Computed values

At the r2SCAN+U level, Tl2UI4Br2 [C2/m] shows a density of states effective mass for electrons of 3.8 mₑ, a N_C (300 K) of 1.8e+20 per cm³, an energy difference from the first conduction band to the next with the same spin of 0.04 eV, an energy separation to the opposite-spin conduction band minimum of 1.05 eV, an effective mass of holes of 3.3 mₑ and a hole density-of-states effective mass of 2.9 mₑ.
According to MACE-MPA-0 (machine-learned potential), TiMnFePt [Pmmm] (remark: doubtful: it relaxed to a cell whose proportions differ from the given one's by over 8%) has a mean atomic volume of 13.9 Å³/atom.
At the r2SCAN level, Ni2PtIrO8 [Cmmm] shows a crystallographic density D_x of 8.60 g/cm³, a crystal binding energy relative to isolated atoms of 4.58 eV atom⁻¹ and a density of states at the Fermi level of 0.242 per eV per atom.
At the r2SCAN level, La8AuGa2 [C2/m] (remark: metallic, and in good metals electrons carry most of the heat) shows a K/G of 2.89, a longitudinal elastic wave velocity (v_l) of 2.82 km/s, a speed of sound (transverse waves) of 1.37 km/s, an average sound velocity of 1.54 km/s, a Θ_D of 146 K and a κ_ph,min of 0.31 W/(m K).
At the r2SCAN level, HfPd6Pt [P4/mmm] shows a DOS(E_F) of 0.81 per eV per atom.
According to r2SCAN+rVV10, RuTa3Se8 [Imm2] has a Ru 4d orbital occupancy per atom of 7.0, a Ru 4d-band center vs. E_F (occupied states) of -3.23 eV, a Ta 5d orbital occupancy per atom of 3.9, a Se 4p orbital occupancy per atom of 4.3 and a Se 4p-band center vs. E_F (occupied states) of -3.59 eV.
According to r2SCAN, SrPdZn3 [Cmcm] has an intraband plasma frequency of 5.03 eV, a Fermi velocity v_F (rms) of 6.82 ×10⁵ m/s, a resistivity–mean free path product (ρλ) of 14.8 ×10⁻¹⁶ Ω m², a min. plasma freq. of 4.31 eV, a max. plasma freq. of 5.59 eV and a ρ_0λ along the best axis of 12.1 ×10⁻¹⁶ Ω m².
At the r2SCAN+rVV10 level, Sr2Cu [C2/m] shows a rigidity modulus of 10.4 GPa, an elastic modulus of 25.8 GPa, a Poisson ratio (ν) of 0.24, a crystallographic density D_x of 3.49 g/cm³, an incompressibility K of 15.8 GPa and a universal anisotropy index A^U of 0.75.